{"formula": "monoclinic YPd₃P₂ (yttrium palladium phosphide)", "sg": "#12", "xc": "r2SCAN", "Bader volume averaged over Y sites [Å³]": 14.9, "Bader volume averaged over Pd sites [Å³]": 16.7, "Bader volume averaged over P sites [Å³]": 16.8}
{"formula": "tetragonal AgZn₂GaS₄ (silver zinc gallium sulfide)", "sg": "#121", "case": "at 300 K", "xc": "r2SCAN", "κ_lat [W m-1 K-1]": 4.6, "lattice thermal conductivity κl in the absence of isotopic disorder [W m-1 K-1]": 4.7, "lattice thermal conductivity κL for 100 nm grains [W m-1 K-1]": 2.5, "lattice component of thermal diffusivity [mm²/s]": 2.5, "CV [MJ/(m³ K)]": 1.83, "heat-capacity-weighted anharmonic linewidth-to-frequency ratio in percent": 1.7}
{"formula": "tetragonal TiMnPd₆ intermetallic", "sg": "#123", "case": "at 10 GPa", "xc": "r2SCAN", "bulk modulus [GPa]": 227}
{"formula": "monoclinic Ca₂Ir₂Si (calcium iridium silicide)", "sg": "#15", "xc": "r2SCAN", "elastic stiffness constant C44 [GPa]": 36.0, "elastic stiffness constant C55 [GPa]": 50.8, "elastic stiffness constant C66 [GPa]": 60.2, "elastic stiffness constant C15 [GPa]": -22.5, "elastic stiffness constant C25 [GPa]": -2.9, "elastic stiffness constant C35 [GPa]": -13.2}